Simulation summary

At the r²SCAN level, AlLaO₃ [Imma] shows a largest phonon frequency in the Brillouin zone of 768 1/cm, an average phonon frequency of 374 1/cm, a Debye temperature θ_D from the average phonon frequency of 717 K, a largest gap in the vibrational density of states (VDOS) of 8 1/cm, a phonon zero-point energy E_ZP of 69.5 meV per atom and a c_v at 298 K of 0.437 kJ/(kg K).
According to r²SCAN, CuMnSnS4 [Imma] (at 300 K) has a frequency at which the normalised accumulated lattice thermal conductivity reaches 50% of 41 1/cm and a frequency at which the normalised accumulated lattice thermal conductivity reaches 90% of 96 1/cm.
According to PBEsol, GaInN₂ [R3m] (+2.4% shear, axes [112̄0] and [11̄00]) has a ΔE vs. the undeformed cell of 1.943 meV per atom and a shear component of the stress tensor of 1.939 GPa.
At the r²SCAN level, Ge₃Ni₁₂Zn [P4/mmm] shows a plasma frequency of 2.30 eV, a √⟨v_F²⟩ of 1.97 ×10⁵ m/s, a product of resistivity and mean free path of 22.1 ×10⁻¹⁶ Ω m², a lowest Drude plasma frequency of 1.86 eV, a largest intraband plasma frequency of 2.49 eV and a product of resistivity and electron mean free path along the most favourable axis of 19.2 ×10⁻¹⁶ Ω m².
At the r²SCAN level, the (001) surface of Y12Fe2Ru3Pb [Immm] shows a workfunction of 2.98 eV.
According to Boltzmann equation in PET-MAD, on a structure that the potential relaxed and DFT didn't, Mg₃O₆Te [R3̄] (temperature: 300) has a relative coherence contribution to the lattice thermal conductivity at 300 K (BTE, machine-learned potential) of 7.87 %, a relative contribution of four-phonon processes to the scattering of heat-carrying modes at 300 K, from the Boltzmann transport equation with a machine-learned potential of 5.7 %, a Λ at κ_cum/κ_L = 0.5 (MLP-based phonon BTE, 300 K) of 36.0 nm, a κ_L along a at 300 K (MLIP, BTE) of 8.04 W/m-K, a κ_ph,b (300 K, MLIP + BTE) of 8.04 W/m-K and a phonon thermal conductivity along the c axis at 300 K from the BTE with an ML potential of 7.17 W/m-K.
At the r²SCAN level, a (001)-oriented surface of α-O₄Sr₂V shows a workfunction of 1.98 eV.
At the r²SCAN level, Ca₇MgZn₂ [I4/mmm] shows a shear modulus of 11.0 GPa, a Young's modulus (Y) of 28.5 GPa, a Poisson ratio of 0.30, a mass per unit volume of 2.12 g/cm3, a bulk modulus B of 23.3 GPa and an A_U of 2.1.